Simulation summary

monoclinic CH₃O₃PSn in P2₁/c
functional: r²SCAN+rVV10
effective hole mass for density of states calculations: 6.5 m_0
valence-band effective DOS at 300 K: 4.2e+20 cm^-3
energy spacing of the two uppermost valence bands: 0.00 eV

monoclinic Pt2 Se3 Te1 in C2/m
functional: r²SCAN+rVV10
effective hole mass for density of states calculations: 2.1 m_0
valence-band effective DOS at 300 K: 7.5e+19 cm^-3
energy spacing of the two uppermost valence bands: 0.28 eV

C7H4O3Pb in P21/c
functional: r²SCAN+rVV10
effective hole mass for density of states calculations: 4.7 m_0
valence-band effective DOS at 300 K: 2.5e+20 cm^-3
energy spacing of the two uppermost valence bands: 0.00 eV

monoclinic Hg3 O10 Se1 Te2 in P2₁
functional: r²SCAN+rVV10
effective hole mass for density of states calculations: 4.4 m_0
valence-band effective DOS at 300 K: 2.3e+20 cm^-3
energy spacing of the two uppermost valence bands: 0.01 eV

Ge3(BF4)F5 in P21/c
functional: r²SCAN+rVV10
effective hole mass for density of states calculations: 7.3 m_0
valence-band effective DOS at 300 K: 4.9e+20 cm^-3
energy spacing of the two uppermost valence bands: 0.00 eV

orthorhombic Hf(SO₄)₂·4H₂O in Fddd
functional: r²SCAN+rVV10
effective hole mass for density of states calculations: 8.6 m_0
valence-band effective DOS at 300 K: 6.3e+20 cm^-3
energy spacing of the two uppermost valence bands: 0.00 eV

monoclinic Br2 Rh2 S1 Se1 in Cm
functional: r²SCAN+rVV10
effective hole mass for density of states calculations: 2.7 m_0
valence-band effective DOS at 300 K: 1.1e+20 cm^-3
energy spacing of the two uppermost valence bands: 0.20 eV

monoclinic Hf1 Po1 Se4 in P2/m
functional: r²SCAN+rVV10
effective hole mass for density of states calculations: 0.75 m_0
valence-band effective DOS at 300 K: 1.6e+19 cm^-3
energy spacing of the two uppermost valence bands: 0.22 eV

orthorhombic Ca1 O3 Sn2 in Pnma
functional: r²SCAN+rVV10
effective hole mass for density of states calculations: 2.7 m_0
valence-band effective DOS at 300 K: 1.1e+20 cm^-3
energy spacing of the two uppermost valence bands: 0.15 eV

orthorhombic Al1 Cu1 P2 Rb2 in Ibam
functional: r²SCAN+rVV10
effective hole mass for density of states calculations: 1.2 m_0
valence-band effective DOS at 300 K: 3.2e+19 cm^-3
energy spacing of the two uppermost valence bands: 0.22 eV

RbSiH in P21/m
functional: r²SCAN+rVV10
effective hole mass for density of states calculations: 2.2 m_0
valence-band effective DOS at 300 K: 8.2e+19 cm^-3
energy spacing of the two uppermost valence bands: 1.02 eV